DFT results

AM05 run on Pt6 Sc4 Ti1 V1 [C2/m, No. 12] (remark: doubtful: it includes the strain energy of another functional's geometry) finished: formation energy from the elements = -0.92 eV atom⁻¹
PBE+D3 run on C2 Lu1 Ni1 [Amm2, No. 38] finished: formation energy from the elements = -0.34 eV atom⁻¹
DFT-PBEsol run on Si6 Ta1 W2 [C222, No. 21] finished: formation energy from the elements = -0.45 eV atom⁻¹
r2SCAN+rVV10 run on LaYC [Pmmn] finished: formation energy from the elements = -0.29 eV atom⁻¹
DFT-r2SCAN run on Ga1 Sb2 Ti8 [C2/m, No. 12] finished: formation energy from the elements = -0.37 eV atom⁻¹
r2SCAN+rVV10 run on Cu2SnTe3 [Cc] finished: formation energy from the elements = -0.15 eV atom⁻¹; vs measured: Cu2SnTe3 (phase not stated): formation enthalpy -118.7 kJ/mol (298 K, EMF)
vdW-DF2 run on Al2 Br6 Pr3 Tb3 [Fmmm, No. 69] finished: formation energy from the elements = -1.25 eV atom⁻¹
DFT-PBEsol run on Cu1 Sr1 Zn2 [R3̄m, No. 166] finished: formation energy from the elements = -0.16 eV atom⁻¹